Co6GeSi (space group Pmmn), (100) surface by r2SCAN meta-GGA -> work function φ 4.88 eV
Ti₃Al (space group P6₃/mmc, no. 194), (0001) face by r2SCAN meta-GGA -> work function φ 4.32 eV
In₂Bi (space group P6₃/mmc, no. 194), (0001) face, top layer In, then InBi by r²SCAN+rVV10 -> work function φ 3.98 eV
purple plague (AuAl2) (space group Fm-3m), (311) surface, 9.1 Å film by PBEsol+D3 -> work function φ 4.55 eV
ScNbB₄ (space group P6/mmm, no. 191), (0001) face by r2SCAN meta-GGA -> work function φ 3.35 eV
YbCu₄Cd (space group F-43m, no. 216), (100) face, top layer 2 Cu, then Cd by r2SCAN meta-GGA -> work function φ 4.10 eV
CoAl₃ (space group Pnma, no. 62), (100) face, top layer Al, then Co by r2SCAN meta-GGA -> work function φ 4.33 eV
Rh₂PtIn (space group I4/mmm, no. 139), (100) face, 4.0 Å film by MS-B86bl -> work function φ 4.63 eV
InBi (space group P4/nmm, no. 129), (100) face, top layer InBi, then InBi by r²SCAN+rVV10 -> work function φ 4.26 eV
U2Ni3Al (space group P63/mmc), (10-10) surface, 8.9 Å film by r2SCAN meta-GGA (remark: doubtful) -> work function φ 3.20 eV
FeB-type ZrGe, (100) face, top layer Zr, then Ge by r2SCAN meta-GGA -> work function φ 2.68 eV
Zr4Cd2N (space group Fd-3m), (100) surface by r²SCAN+rVV10 -> work function φ 3.92 eV
Mg₃Y₃Pd₂Au (space group P-62m, no. 189), (10-10) face, 12.9 Å film by r²SCAN+SOC -> work function φ 3.22 eV
Pt2Au13 (space group P-1), (03-1) surface by r2SCAN meta-GGA -> work function φ 5.30 eV
LaRhNiP₂ (space group P4/nmm, no. 129), (100) face, 12.2 Å film by TM -> work function φ 3.81 eV
ScMg2Rh (space group I4/mmm), (001) surface, ending in Mg over Sc by r2SCAN meta-GGA -> work function φ 3.09 eV